With r²SCAN+U, we obtain for Ba2NdFeO5 (barium neodymium iron oxide) (Ima2, #46) a unit-cell volume of 579.2 Å³ and a number of atoms in the cell of 36.

Calculations on La3PtSi3 (Imm2) with r²SCAN+rVV10 yield a unit-cell volume (14 atoms) of 335.2 Å³ and a volume per atom of 23.94 Å³.

Calculations on CsKCu2Cd2S4 (Cmm2, #35) with r2SCAN yield a unit-cell volume (20 atoms) of 521.2 Å³.

Calculations on LaB3O6 (P1, #1) with r2SCAN yield a unit-cell volume (10 atoms) of 105.0 Å³.